First-principles data

At the HSE level, In$_2$AlBSb$_4$ (#38) shows a cell volume (16 atoms) of 461.6 Å³.
At the GGA-PBEsol level, Ba$_2$GeTe$_4$ (#11) shows a volume of the conventional unit cell (Z = 2) of 511.5 Å³.
At the GGA-PBEsol level, Sr3Hg2Ge2 (Immm) shows a unit cell volume (14 atoms) of 410.6 Å³.
At the r²SCAN level, CrIr$_2$ (#63) shows a unit cell volume (12 atoms) of 159.3 Å³.
At the LDA level, Y$_4$AsBi$_2$Sb (#65) shows a volume of the unit cell of 436.7 Å³ and a number of formula units Z of 2.
According to r²SCAN, TiOs$_2$Be$_2$ (#139) has a volume of the conventional unit cell of 120.7 Å³ and a number of formula units Z of 2.
At the HISS level, Zr6MnSnPb (P-6) shows a cell volume (Z = 1) of 195.1 Å³.
At the MACE-MPA-0 (machine-learned potential) level, GaAlNP (#156) shows a cell volume of 188.7 Å³ and a number of atoms in the cell of 12.
At the r²SCAN level, Li$_2$InAlSeS$_3$ (#1) shows a cell volume of 176.7 Å³ and a number of formula units Z of 1.
At the PET-MAD-S 1.6 (machine-learned potential) level, TiNbAl4 (Amm2) shows a conventional cell volume (Z = 2) of 189.5 Å³.
According to HSE, Ti$_2$AgCuAl$_2$ (#187) has a volume of the conventional unit cell of 93.86 Å³ and a number of atoms in the cell of 6.
According to r²SCAN, Cu$_2$HgSnS$_4$ (#121) has a unit cell volume (Z = 2) of 341.4 Å³.